{"compound": "monoclinic Ti3V2C5", "space_group": "C2/m", "method": "HSE06", "computed band-gap energy [eV]": 0.00}
{"compound": "W2Tc5Ge2", "space_group": "I4mm", "method": "r2SCAN with the coupling to phonons", "linear specific heat coefficient at the r2SCAN level [mJ/(mol K²)]": 17.03}
{"compound": "orthorhombic BaPtGaSn2", "space_group": "Fmm2", "method": "PBEsol", "computed band-gap energy [eV]": 0.00}
{"compound": "monoclinic MgBeSe2", "space_group": "Cm", "method": "HSE06", "computed direct gap Eg^dir [eV]": 3.88, "computed band gap including spin-orbit coupling [eV]": 3.63}
{"compound": "tetragonal Fe2CuBe2Al", "space_group": "P4/mmm", "system": "double counting: fixed, bands: r2scan, kelvin: 600", "method": "r2SCAN+DMFT at 600 K with a fixed double counting", "share of the density of states projected onto magnetic ions at the poorer gap edge in dynamical mean-field theory (0 if there is no gap or a wide band sets it) [%]": 0.00}
{"compound": "triclinic Y2V2O7(010)", "space_group": "P-1", "system": "O termination above O and YV, from the bulk band edges", "method": "HSE06", "surface ionization potential [eV]": 4.40}
{"compound": "cubic ordered ZnSe0.875S0.125", "space_group": "F-43m", "system": "nitrogen substitutional on sulfur (N_S)", "method": "r2SCAN with HSE06 band edges", "(0/1-) charge transition level above the VBM [eV]": 0.12, "(0/1-) charge transition level below the CBM [eV]": 2.35}
{"compound": "RbScGeBr6", "space_group": "P312", "method": "r2SCAN+rVV10", "effective mass of electrons [m_0]": 38.00}
{"compound": "orthorhombic Cd2GeAs4", "space_group": "Pnma", "method": "r2SCAN", "magnetization M [μB per atom]": 0.00}
{"compound": "OsAl2", "space_group": "I4/mmm", "method": "r2SCAN with spin–orbit coupling", "remark": "The undoped crystal's own electrons and holes change the coefficient by 10 μV/K or more up to 10¹⁸ per cm³ at 600 K and up to 10¹⁹ at 900 K, and the second set's often at heavier doping and lower temperature too. Those values hang on the gap, and on giving electrons and holes the same relaxation time. HSE06 gives these bands a gap of 1.05 eV", "σaa/τ at zero doping and T = 300 K [×10¹⁸ per Ω m s]": 0.00014, "σaa/τ at zero doping and T = 600 K [×10¹⁸ per Ω m s]": 0.061, "σaa/τ at zero doping and T = 900 K [×10¹⁸ per Ω m s]": 0.62, "σcc/τ at zero doping and T = 300 K [×10¹⁸ per Ω m s]": 0.00029, "σcc/τ at zero doping and T = 600 K [×10¹⁸ per Ω m s]": 0.13, "σcc/τ at zero doping and T = 900 K [×10¹⁸ per Ω m s]": 1.3}
{"compound": "Ag2Cd3P10", "space_group": "R3m", "method": "r2SCAN", "energy above the hull (EAH) [meV atom⁻¹]": 0.0, "E_coh [eV atom⁻¹]": 3.01, "crystallographic density Dx [g/cm3]": 4.60}
{"compound": "triclinic Ag3Au4Zn4", "space_group": "P-1", "method": "r2SCAN", "Fermi-level DOS projected onto Ag 4d orbitals (per eV per Ag atom)": 0.034, "Fermi-level DOS projected onto Au 5d orbitals (per eV per Au atom)": 0.061, "Fermi-level DOS projected onto Zn 3d orbitals (per eV per Zn atom)": 0.005}
{"compound": "rhombohedral Hf2NbN2", "space_group": "R3m", "method": "PBEsol", "enthalpy of formation [eV atom⁻¹]": -1.24}
{"compound": "tetragonal AgGaAt4", "space_group": "I-4", "method": "r2SCAN+rVV10", "per-atom electron population of the occupied Ag(4d) states": 9.9, "occupied Ag 4d band centre relative to the VBM [eV]": -3.01, "per-atom electron population of the occupied Ga(4s) states": 1.2, "occupied Ga 4s band centre relative to the VBM [eV]": -6.45, "per-atom electron population of the occupied Ga(4p) states": 1.8, "occupied Ga 4p band centre relative to the VBM [eV]": -4.75}
{"compound": "zinc-blende CdSe", "space_group": "F-43m", "method": "r2SCAN+rVV10", "mass-specific heat capacity at 300 K [J/g·K]": 0.252}
{"compound": "HfAu5", "space_group": "Cmmm", "method": "r2SCAN", "crystallographic density Dx [g/cm3]": 17.84, "mean nearest-neighbor separation [Å]": 2.838, "a [Å]": 4.401, "cell length b [Å]": 12.08, "cell length c [Å]": 4.074, "avg. NN distance at the Au site (12 neighbors) [Å]": 2.952}
{"compound": "rhombohedral MgPd4Sn2", "space_group": "R-3m", "method": "r2SCAN", "bare plasma frequency ωpl [eV]": 6.42, "square root of the mean-square Fermi velocity [×10⁵ m/s]": 7.92, "ρ·λ [×10⁻¹⁶ Ω m²]": 9.97, "lowest free-carrier plasma energy [eV]": 5.75, "maximum plasma energy ħω_p [eV]": 6.73, "ρλ along the most favorable axis [×10⁻¹⁶ Ω m²]": 9.33}
{"compound": "Si3Ge5", "space_group": "R3m", "system": "-1.5% biaxial strain in the (0001) plane", "method": "Tersoff (force field)", "E_strained − E_unstrained [meV atom⁻¹]": 6.119, "mean in-plane stress (negative in compression) [GPa]": -3.085}
{"compound": "orthorhombic CsBaVF6", "space_group": "Imma", "method": "HSE06", "computed direct gap Eg^dir [eV]": 3.83}
{"compound": "orthorhombic ScOCl", "space_group": "Pmmn", "system": "oxygen vacancy (V_O), at the chemical potential limit most favorable to the defect", "method": "r2SCAN+rVV10 with HSE06 band edges", "formation energy at the VBM for charge state +2 [eV]": -6.00, "formation energy at the VBM for charge state +1 [eV]": -3.25, "formation energy at the VBM for charge state 0 [eV]": 0.48, "formation energy at the VBM for charge state -1 [eV]": 5.84, "formation energy at the VBM for charge state -2 [eV]": 11.63}
{"compound": "tetragonal CaCoIrSi2", "space_group": "I-4m2", "method": "r2SCAN", "remark": "metallic, and in good metals electrons carry most of the heat", "electronic thermal conductivity from the Wiedemann–Franz law at 300 K [W m⁻¹ K⁻¹]": 62, "ratio of bulk to shear moduli (K/G)": 1.47, "longitudinal sound velocity vL [km/s]": 5.94, "transverse sound velocity [km/s]": 3.55, "average sound speed v_avg [km/s]": 3.93, "T_Debye [K]": 466, "minimum lattice thermal conductivity κ_min [W m⁻¹ K⁻¹]": 1.2}
{"compound": "hexagonal Nb5Ge3B", "space_group": "P63/mcm", "method": "r2SCAN", "volume [Å3/atom]": 15.4}
{"compound": "P4/mbm V3B2(100) on Pm-3m LaMg(110)", "method": "r2SCAN+rVV10", "work of separation [J/m²]": 3.19, "shortest film–substrate distance [Å]": 2.57, "CPD [eV]": 0.782}
{"compound": "wurtzite GaN", "system": "hydrogen-carbon pair (H_i–C_N)", "method": "HSE06", "binding energy Eb (Fermi level in the middle of the gap, > 0 is attractive) [eV]": 1.26, "binding energy Eb (Fermi level at the conduction band minimum, > 0 is attractive) [eV]": 0.52, "binding energy Eb (neutral defects, > 0 is attractive) [eV]": 3.66}
{"compound": "tetragonal TiNb2", "space_group": "I4/mmm", "method": "r2SCAN", "electronic density of states at the Fermi level N(EF) [per eV per atom]": 1.88}
{"compound": "Ta3VMoSe10", "space_group": "R3m", "method": "r2SCAN+rVV10", "electric field gradient Vzz at V [×10²¹ V/m²]": -6.06, "V-site field-gradient asymmetry parameter": 0.00, "abs(CQ) for V [MHz]": 7.62, "highest-frequency V NQR line [MHz]": 1.63, "electric field gradient Vzz at Mo [×10²¹ V/m²]": -8.18, "Mo-site field-gradient asymmetry parameter": 0.00}
{"compound": "tetragonal ordered AlP0.5Sb0.5", "space_group": "I-42d", "system": "tin substitutional on antimony (Sn_Sb), substituted fraction x = 1/16", "method": "GW (G0W0 from r2SCAN)", "computed widest band gap in the vicinity of the Fermi level [eV]": 0.932}
{"compound": "rhombohedral YBiTe3", "space_group": "R3m", "method": "r2SCAN and r2SCAN+rVV10", "no": 3.799, "n (E ∥ c)": 3.280}
{"compound": "tetragonal CaPd4In3", "space_group": "P4/mmm", "method": "r2SCAN", "interband part of Im ε(ω) at a photon energy of 3 eV": 8.3, "interband part of Im ε(ω) at a photon energy of 5 eV": 6.0}
{"compound": "La2PtTe", "space_group": "P63/mmc", "method": "r2SCAN+rVV10", "maximum ρλ over the transport axes [×10⁻¹⁶ Ω m²]": 123}
{"compound": "Ba2Ag2ZnO2Se2", "space_group": "I4/mmm", "method": "HSE06", "computed band-gap energy [eV]": 1.43}
{"compound": "orthorhombic Sc4ZnSnO", "space_group": "Cmcm", "method": "r2SCAN", "interband part of Im ε(ω) at a photon energy of 3 eV": 9.6, "interband part of Im ε(ω) at a photon energy of 5 eV": 6.7}